Formula, Space group, Theory, Remark, Result
TbCuB₅O₁₀, Ibam, r2SCAN meta-GGA, 4f levels left out, energy above hull 29 meV/atom; density 4.30 g/cm³; net moment without 4f moments 1 μB per formula unit
SrCaAg2F6, P21/c, r2SCAN meta-GGA, -, energy above hull 94 meV/atom; cohesive energy 4.40 eV/atom; density 4.75 g/cm³
PbCuF₅, P1̄, r2SCAN+U, -, energy above hull 100 meV/atom; density 5.93 g/cm³; formation energy with spin-orbit coupling -1.985 eV/atom
CuScSnSe₃, P2₁/m, r2SCAN meta-GGA, -, energy above hull 37 meV/atom; cohesive energy 4.11 eV/atom; density 5.68 g/cm³; formation energy with spin-orbit coupling -0.982 eV/atom
CsSb₄O₆I, P6/mmm, r2SCAN+rVV10, -, energy above hull 36 meV/atom; cohesive energy 4.01 eV/atom; density 5.04 g/cm³; formation energy with spin-orbit coupling -1.460 eV/atom
VNICl₃, P1̄, r2SCAN+U+rVV10, -, energy above hull 368 meV/atom; density 3.20 g/cm³; formation energy with spin-orbit coupling -0.631 eV/atom
C₉H₇NOS₂, P2₁/c, r2SCAN+rVV10, -, energy above hull 211 meV/atom; cohesive energy 5.05 eV/atom; density 1.60 g/cm³
CaTb₂Te₄, P2/m, r2SCAN+rVV10, 4f levels left out, energy above hull 14 meV/atom; density 6.01 g/cm³; formation energy with spin-orbit coupling -1.723 eV/atom